Computed values

Crystal & Symmetry & Method & Remark & Result & lab value \\
\hline
HfAg2Zn3 & P6/mmm & r2SCAN & - & N_5d(EF) of Hf in states/(eV·Hf atom) 0.87; N_4d(EF) of Ag in states/(eV·Ag atom) 0.052; N_3d(EF) of Zn in states/(eV·Zn atom) 0.006 & - \\
Y2MgRu3 & P63/mmc, no. 194 & r2SCAN & - & Y-site Vzz -0.70 ×10²¹ V/m²; EFG asymmetry parameter η at the Y site 0.00; Mg-site Vzz -2.09 ×10²¹ V/m²; EFG asymmetry parameter η at the Mg site 0.00; magnitude of the Mg quadrupole coupling constant 10.0 MHz; highest NQR transition frequency for Mg 3.01 MHz & - \\
Na2AgInF6 & R3 & r2SCAN & - & me* (∥ ab) 0.55 m_0; electron effective mass along the c axis 0.54 m_0 & - \\
Na5IBr4 & I4/mmm, no. 139 & r2SCAN shifted to the HSE06 gap with spin–orbit coupling & - & long-wavelength limit of the optical refractive index n∞ 1.72; optical dielectric constant 2.97; n(589 nm) 1.76; long-wavelength birefringence 0.002; birefringence at 589 nm 0.002; Vd 32 & - \\
Mn6GeSi & P4/mmm & r2SCAN & - & local magnetic moment on Ge -0.08 μB; local magnetic moment on Si -0.09 μB & - \\
FeInCrF6 & C2, no. 5 & r2SCAN+U & - & mean Fe spin moment together with the spin it induces in its surroundings 4 μB; mean Cr spin moment together with the spin it induces in its surroundings 3 μB & - \\
Ca2Nb2O7 & P21, no. 4 & r2SCAN & - & RI for light linearly polarised in the direction θ = 1° (from z), φ = 0° (from x) 2.046; n (E ∥ b) 2.127; n (E ∥ a) 2.165 & refractive index = 2.17 (single crystal, greatest principal value) \\
RuTeSe & Fdd2, no. 43 & r2SCAN & - & 4p orbital population per Se atom (occupied states) 4.2; occupied Se 4p band center relative to the valence band maximum -3.97 eV & - \\
CaScZrIr2 & I-4m2, no. 119 & r2SCAN & - & minimum Ir–Ir interatomic distance 2.56 Å; minimum scandium–iridium bond distance d_min 2.69 Å; minimum zirconium–iridium bond distance d_min 2.69 Å; minimum calcium–iridium bond distance d_min 3.37 Å & - \\
La2SbSe & R-3m & r2SCAN+rVV10 & - & mean atomic volume 31 Å³/atom & - \\
C14H14ClN & P-1, no. 2 & r2SCAN+rVV10 & - & ratio of bulk to shear moduli (K/G) 2.21; longitudinal acoustic velocity 3.67 km/s; shear sound velocity 1.95 km/s; mean acoustic wave velocity 2.18 km/s; TD 312 K; minimum lattice thermal conductivity 0.98 W/m-K & - \\
Co2GeO4 & R-3m, no. 166 & r2SCAN+U & - & root-mean-square displacement of Co along one axis at 298 K 0.068 Å; root-mean-square displacement of Ge along one axis at 298 K 0.058 Å; root-mean-square displacement of O along one axis at 298 K 0.072 Å & - \\
Re(10-10)/LiB3O5(210) & - & r2SCAN+rVV10 & this method failed a lab check: work of separation & work of separation (WoS) 0.906 J/m^2 & - \\
HfPd5Pt6 & P2/m, no. 10 & r2SCAN & - & plasma frequency ωp 4.70 eV; rms electron group velocity at EF 3.31 ×10⁵ m/s; ρ0 × λ 8.73 ×10⁻¹⁶ Ω m²; minimum plasma frequency 4.12 eV; highest plasma frequency ωp in any direction 5.24 eV; best-axis ρλ 7.43 ×10⁻¹⁶ Ω m² & - \\
Zn5S4Te & I-4, no. 82 & MACE-MPA-0 (machine-learned potential) & - & lowest optical phonon frequency at Γ (imaginary shown as negative) 79.26 cm^-1 & - \\
Cs8PbSn7I8O48 & P312 & r2SCANh & - & mean atomic volume 18 Å³/atom & - \\